Q: What does r²SCAN give for Ta6W5Ir [Immm]?
A: The unscreened plasma energy of free electrons is 5.52 eV, the least unscreened plasma energy over polarisations is 5.21 eV, the plasmonic quality −ε1/ε2 at 633 nm is 0.11, the sunlight absorbed by an opaque piece is 37 %, the daylight through a 10 nm film is 20 % and the width of hyperbolic range is 0.00 eV.

Q: What does r²SCAN give for LaMg16Al12 [I-43m]?
A: The unscreened plasma energy of free electrons is 3.95 eV, the lowest plasmon is 13.02 eV, the plasmonic quality −ε1/ε2 at 633 nm is 1.1, the sunlight absorbed by an opaque piece is 21 %, the daylight through a 10 nm film is 13 % and the mean interband ε2 from 800 to 2500 nm is 74.

Q: What does r²SCAN give for ScPdAuZn [F-43m]?
A: The unscreened plasma energy of free electrons is 6.39 eV, the lowest plasmon is 11.69 eV, the plasmonic quality −ε1/ε2 at 633 nm is 2.4, the sunlight absorbed by an opaque piece is 29 %, the daylight through a 10 nm film is 60 % and the mean interband ε2 from 800 to 2500 nm is 40.

Q: What does r²SCAN give for Y3Rh4Ge4 [Immm]?
A: The unscreened plasma energy of free electrons is 3.12 eV, the least unscreened plasma energy over polarisations is 2.28 eV, the lowest plasmon is 16.94 eV, the plasmonic quality −ε1/ε2 at 633 nm is 0.04, the sunlight absorbed by an opaque piece is 46 % and the daylight through a 10 nm film is 30 %.

Task: estimate the r2SCAN+rVV10 result for PdCsTe [C2/m].
Answer: unscreened plasma energy of free electrons 2.82 eV, least unscreened plasma energy over polarisations 0.19 eV, lowest plasmon 2.11 eV, width of clear window above plasmon 0.00 eV, sunlight absorbed by an opaque piece 70 % and daylight through a 10 nm film 83 %

Q: What does r²SCAN give for In2NiSr [Cmcm]?
A: The unscreened plasma energy of free electrons is 4.24 eV, the least unscreened plasma energy over polarisations is 3.13 eV, the lowest plasmon is 10.93 eV, the plasmonic quality −ε1/ε2 at 633 nm is 0.66, the sunlight absorbed by an opaque piece is 37 % and the daylight through a 10 nm film is 35 %.

Q: What does r²SCAN give for Pd4Mg3Si [I4/mmm]?
A: The unscreened plasma energy of free electrons is 6.61 eV, the least unscreened plasma energy over polarisations is 6.51 eV, the lowest plasmon is 15.75 eV, the plasmonic quality −ε1/ε2 at 633 nm is 1.4, the sunlight absorbed by an opaque piece is 29 % and the daylight through a 10 nm film is 54 %.

Q: What does r²SCAN give for Cu2SmGe2 [I4/mmm]?
A: The unscreened plasma energy of free electrons is 5.09 eV, the lowest plasmon is 15.78 eV, the plasmonic quality −ε1/ε2 at 633 nm is 0.06, the sunlight absorbed by an opaque piece is 45 %, the daylight through a 10 nm film is 30 % and the width of hyperbolic range is 0.00 eV.

Q: What does r²SCAN give for AlRuZrSc [P4mm]?
A: The unscreened plasma energy of free electrons is 1.80 eV, the least unscreened plasma energy over polarisations is 1.73 eV, the lowest plasmon is 13.80 eV, the sunlight absorbed by an opaque piece is 43 %, the daylight through a 10 nm film is 14 % and the width of hyperbolic range is 0.00 eV.

Q: What does r²SCAN give for Mg4Cu2Ga5 [P2/m]?
A: The unscreened plasma energy of free electrons is 6.77 eV, the least unscreened plasma energy over polarisations is 5.71 eV, the lowest plasmon is 13.36 eV, the plasmonic quality −ε1/ε2 at 633 nm is 0.99, the sunlight absorbed by an opaque piece is 18 % and the daylight through a 10 nm film is 14 %.

Task: estimate the r²SCAN result for ZnMoZr2 [P4/mmm].
Answer: unscreened plasma energy of free electrons 4.85 eV, least unscreened plasma energy over polarisations 4.21 eV, lowest plasmon 17.35 eV, sunlight absorbed by an opaque piece 43 %, daylight through a 10 nm film 24 % and width of hyperbolic range 0.00 eV

Q: What does r²SCAN give for IrRuCo [Imm2]?
A: The unscreened plasma energy of free electrons is 6.90 eV, the least unscreened plasma energy over polarisations is 6.55 eV, the plasmonic quality −ε1/ε2 at 633 nm is 0.35, the sunlight absorbed by an opaque piece is 26 %, the daylight through a 10 nm film is 8 % and the width of hyperbolic range is 0.00 eV.

Task: estimate the r²SCAN result for Al2Au10La [Fmmm].
Answer: unscreened plasma energy of free electrons 4.57 eV, least unscreened plasma energy over polarisations 3.93 eV, plasmonic quality −ε1/ε2 at 633 nm 0.82, sunlight absorbed by an opaque piece 30 %, daylight through a 10 nm film 28 % and width of hyperbolic range 0.00 eV

Task: estimate the r²SCAN result for Zr3SnCN [P-3m1].
Answer: unscreened plasma energy of free electrons 3.34 eV, least unscreened plasma energy over polarisations 2.01 eV, lowest plasmon 16.01 eV, plasmonic quality −ε1/ε2 at 633 nm 0.08, sunlight absorbed by an opaque piece 42 % and daylight through a 10 nm film 23 %

Q: What does r²SCAN give for GaZr5 [P4/mmm]?
A: The unscreened plasma energy of free electrons is 4.25 eV, the least unscreened plasma energy over polarisations is 3.19 eV, the lowest plasmon is 16.48 eV, the plasmonic quality −ε1/ε2 at 633 nm is 0.25, the sunlight absorbed by an opaque piece is 38 % and the daylight through a 10 nm film is 23 %.

Q: What does r²SCAN give for Ti5Rh3 [P4/mmm]?
A: The unscreened plasma energy of free electrons is 3.41 eV, the least unscreened plasma energy over polarisations is 1.75 eV, the lowest plasmon is 10.19 eV, the sunlight absorbed by an opaque piece is 41 %, the daylight through a 10 nm film is 19 % and the width of hyperbolic range is 0.00 eV.

Task: estimate the r²SCAN result for NiEr2As2 [P6_3/mmc].
Answer: unscreened plasma energy of free electrons 2.14 eV, least unscreened plasma energy over polarisations 1.70 eV, lowest plasmon 0.56 eV, width of clear window above plasmon 0.00 eV, sunlight absorbed by an opaque piece 57 % and daylight through a 10 nm film 35 %

Task: estimate the r²SCAN result for Al4Zn6Sr [P-6m2].
Answer: unscreened plasma energy of free electrons 5.10 eV, least unscreened plasma energy over polarisations 4.68 eV, lowest plasmon 12.72 eV, plasmonic quality −ε1/ε2 at 633 nm 0.82, sunlight absorbed by an opaque piece 22 % and daylight through a 10 nm film 12 %

Q: What does r²SCAN give for Ag4Te2S [C2/m]?
A: The unscreened plasma energy of free electrons is 1.88 eV, the least unscreened plasma energy over polarisations is 1.14 eV, the lowest plasmon is 12.06 eV, the sunlight absorbed by an opaque piece is 63 %, the daylight through a 10 nm film is 42 % and the width of hyperbolic range is 0.00 eV.

Task: estimate the r²SCAN result for Y2CSb [P6_3/mmc].
Answer: unscreened plasma energy of free electrons 4.42 eV, least unscreened plasma energy over polarisations 0.80 eV, lowest plasmon 15.54 eV, sunlight absorbed by an opaque piece 47 % and width of hyperbolic range 0.71 eV

Q: What does r²SCAN give for ZnPd3Y3 [Cmcm]?
A: The unscreened plasma energy of free electrons is 3.17 eV, the least unscreened plasma energy over polarisations is 2.11 eV, the lowest plasmon is 12.16 eV, the plasmonic quality −ε1/ε2 at 633 nm is 0.52, the sunlight absorbed by an opaque piece is 38 % and the daylight through a 10 nm film is 38 %.

Task: estimate the r²SCAN result for Pd3Mg9Y [C2/m].
Answer: unscreened plasma energy of free electrons 4.07 eV, least unscreened plasma energy over polarisations 3.76 eV, lowest plasmon 11.06 eV, plasmonic quality −ε1/ε2 at 633 nm 1.2, sunlight absorbed by an opaque piece 26 % and daylight through a 10 nm film 39 %

Q: What does r²SCAN give for Ca2TaIr3 [P63/mmc]?
A: The unscreened plasma energy of free electrons is 4.04 eV, the least unscreened plasma energy over polarisations is 3.56 eV, the lowest plasmon is 13.53 eV, the sunlight absorbed by an opaque piece is 43 %, the daylight through a 10 nm film is 23 % and the width of hyperbolic range is 0.00 eV.

Task: estimate the r²SCAN result for InPd2Mg [P4/mmm].
Answer: unscreened plasma energy of free electrons 7.73 eV, least unscreened plasma energy over polarisations 7.31 eV, lowest plasmon 11.49 eV, plasmonic quality −ε1/ε2 at 633 nm 1.5, sunlight absorbed by an opaque piece 26 % and daylight through a 10 nm film 54 %